DFT results

According to HSE06, Ba1 F6 Pd2 (I4/mmm, #139) has a calculated minimum direct band gap of 2.61 eV.
At the HSE06+SOC level, CuAu-ordered GaAlAs2 (P-4m2, #115) shows a 900 K thermoelectric power (TEP) without doping of -454 uV/K.
According to r²SCAN, Ga2 S2 Se1 (Imm2, #44) (at 600 K) has a lattice thermal conductivity κL of an individual 100 nm crystallite along the a axis of 5.8 W/(m·K), a grain-interior phonon thermal conductivity parallel to b at 100 nm grain size of 2.5 W/(m·K) and a κL ∥ c (within one 100 nm grain) of 1.8 W/(m·K).
According to r2SCAN+SOC, electron carriers in Bi1 In1 O6 Sr2 (P21/c, #14) has a Seebeck coefficient at 900 K and a carrier concentration of 1e+18 cm⁻³ of -556 uV/K, a Seebeck coefficient at 900 K and a carrier concentration of 1e+19 cm⁻³ of -359 uV/K and a Seebeck coefficient at 900 K and a carrier concentration of 1e+20 cm⁻³ of -174 uV/K.
According to r2SCAN+SOC, Fe8 Ti1 W3 (P3m1, #156) has a magnetic polarization J (spin only) of 1.46 T.
According to r2SCAN+rVV10 with HSE06 band edges, a MgSe2 (100) (Pa-3)/KMgF3 (100) (Pm-3m) stack has a ΔEv (MgSe2 relative to KMgF3) of 4.54 eV and a ΔEc (MgSe2 relative to KMgF3) of -2.59 eV.
At the r²SCAN level, La1 Mg1 Pd6 (P4/mmm, #123) shows a PDOS(EF) of lanthanum 5d orbitals per eV per atom of La of 0.64, a PDOS(EF) of lanthanum 4f orbitals per eV per atom of La of 0.032 and a PDOS(EF) of palladium 4d orbitals per eV per atom of Pd of 0.60.
According to r2SCAN+SOC, Ba1 Hf1 O1 S2 (P4/mmm, #123) has a hole-band spin splitting of 0.00 meV, a valence-band spin-splitting constant of 0.00 eV Å, a spin splitting ΔCB of 0.00 meV and a linear spin-splitting coefficient of the conduction band of 0.00 eV Å.
At the r²SCAN level, Np2 Si4 Tc3 (P21/c, #14) shows a second-order elastic constant C44 of 84.9 GPa, a second-order elastic constant C55 of 101 GPa, a second-order elastic constant C66 of 74.5 GPa, a second-order elastic constant C15 of -9.6 GPa, a second-order elastic constant C25 of 7.0 GPa and a second-order elastic constant C35 of -1.9 GPa.
According to r²SCAN, CaZnOSe (P63mc) (at 300 K) has a κL of 5.3 W/(m·K), an isotopically pure lattice thermal conductivity of 5.4 W/(m·K), a lattice thermal conductivity κL for 100 nm grains of 3.7 W/(m·K), a lattice thermal diffusivity αL of 2.7 mm²/s, a volumetric heat capacity at constant volume of 1.98 MJ/(m³ K) and a heat-capacity-weighted relative anharmonic linewidth (% of phonon frequency) of 1.7.
According to PBEsol, Ga1 In1 Ta1 Zr1 (P4mm, #99) has an elastic constant C33 of 202.8 GPa, an elastic constant C44 of 86.93 GPa, a highest Gamma-point phonon wavenumber of the calculated cell of 233.3 cm-1, a νH of 0.321, an aggregate compressional wave velocity VP of 4.450 km/s and a polycrystalline transverse sound velocity of 2.286 km/s.
At the r²SCAN level, a-Zr–Al–Fe (77 at.% Zr, 16 at.% Al and 7 at.% Fe) (remark: a learned potential made the glass) shows a mass density (ρ) of 6.123 g/cm³, a ⟨CN⟩ of 12.3, a mean bond length ⟨d⟩ of 3.112 Å and a formation energy relative to the pure elements of -0.0519 eV/atom.
At the r²SCAN level, BaSrAg5Al5 (Amm2) shows an avg. Bader vol. (Ba) of 28.2 Å^3, an avg. Bader vol. (Sr) of 21.4 Å^3, an avg. Bader vol. (Ag) of 27.7 Å^3 and an avg. Bader vol. (Al) of 14.5 Å^3.
At the r2SCAN+rVV10 level, CaSnSe2 (P4/mmm) shows an E_form of -1.4 eV/atom.
According to r²SCAN, Sr2CaPdPt6B2 (R-3m) has an optical absorption per unit volume of a small spherical particle in water between 400 and 700 nm of 20 μm²/μm³ and an optical absorption per unit volume of a small spherical particle in water between 700 and 1350 nm of 4.0 μm²/μm³.
According to r2SCAN+rVV10 with HSE06 band edges, a calcium antisite on the strontium site in Bi1 Ca2 N1 Sr1 (P4/mmm, #123) (in the growth that favours it most) has an E_f(q = 0, EF = E_VBM) of -0.04 eV.